Simulation summary

crystal; space group; functional; result
HfCrCuS4; No. 74; r2SCAN; "unit cell volume 521.6 Å³; number of atoms in the cell 28"
Rb; Fm-3m; AM05; unit cell volume (4 atoms) 292.7 Å³
PdCsC2N2Br; No. 139; r2SCAN; "unit cell volume (28 atoms) 699.2 Å³; volume per atom 24.97 Å³"
CsLiGeF6; P312; r2SCAN; unit cell volume (9 atoms) 150.3 Å³
rocksalt hafnium carbide; -; LDA; "unit cell volume 96.01 Å³; number of formula units Z 4"
Ta4Ni5O15; No. 148; r2SCAN; "unit cell volume (hexagonal axes) 1584 Å³; number of atoms in the cell 144; volume per atom 11.00 Å³"
Nb (niobium); No. 229; GFN1-xTB (tight binding); unit cell volume (2 atoms) 38.22 Å³
Zr4CO; P2/m; r2SCAN; unit cell volume (6 atoms) 100.1 Å³
In4TlCl2Br3; No. 12; r2SCAN; "unit cell volume 697.6 Å³; number of atoms in the cell 20"
D03 GaFe3; -; RPBE; unit cell volume (Z = 4) 200.4 Å³
SnGa2MgN4; No. 114; r2SCAN; unit cell volume (Z = 8) 807.7 Å³
CdTe (cadmium telluride); No. 61; Stillinger-Weber (force field); "unit cell volume 598.1 Å³; number of atoms in the cell 16"
Ti2GaAl; P4/mmm; PBE; "unit cell volume 64.09 Å³; number of formula units Z 1; volume per atom 16.02 Å³"
CuMnInO3; R3m; r2SCAN+U; "unit cell volume (hexagonal axes) 244.6 Å³; number of atoms in the cell 18; volume per atom 13.59 Å³"
Ga3Al3Sb3Bi2As; No. 8; PET-MAD-S 1.6 (machine-learned potential); "unit cell volume 694.3 Å³; number of formula units Z 2"
Cu9Se8; No. 1; r2SCAN; unit cell volume (17 atoms) 331.8 Å³